Calculated properties

We ran r2SCAN+rVV10 on La₂NI₂Br [C2/m] and found that its mean Bader atomic volume of lanthanum is 21.9 Å^3, its mean Bader atomic volume of nitrogen is 19.2 Å^3, its mean Bader atomic volume of iodine is 45.1 Å^3 and its mean Bader atomic volume of bromine is 34.7 Å^3.
When Sc₉Ga₃O₂ [P-3m1] is calculated with DFT-r2SCAN, the density is 4.31 g/cm^3, the E_hull (compound itself excluded from the hull) is 23 meV atom⁻¹, the cohesive energy is 4.87 eV atom⁻¹ and the total DOS at the Fermi energy is 0.51 per eV per atom.
We ran a dielectric-dependent hybrid + SOC on the β-AlIn₀.₂₅Ga₀.₇₅O₃/β-AlGaO₃ interface, strained to β-AlGaO₃ (001) and found that its CBO (second layer relative to the first layer) is 0.490 eV, its theoretical E_g(first layer) is 5.842 eV and its theoretical E_g(second layer) is 6.349 eV.
When FeCu [Cmme] is calculated with r2SCAN + SOC, the Cu orbital moment for magnetization along the b axis is 0.004 μB and the orbital contribution to the Cu magnetic moment with spins oriented along the a axis is 0.005 μB.
When Co₀.₇₄Mo₀.₁₃Sc₀.₁₃ amorphous alloy is calculated with DFT-r2SCAN (remark: a learned potential made the glass), the harmonic specific heat at 500 K is 0.392 kJ/(kg K) and the harmonic specific heat at 600 K is 0.395 kJ/(kg K).
We ran r2SCAN+rVV10 on HgCd₂BeTe₄ [Pc] and found that its theoretical energy band gap is 1.23 eV.
We ran vdW-DF3-opt2 on GePTe₃ [R-3] (+1.5% biaxial strain in the (0001) plane) (remark: without LO-TO splitting) and found that its highest phonon wavenumber at q = 0 (without LO–TO splitting) is 277 1/cm.
When Ti2SiC [P4/mmm] (+0.5% uniaxial strain along [100]) is calculated with SevenNet-l3i5 (machine-learned potential), the cell volume per atom is 13.6 Å^3/atom.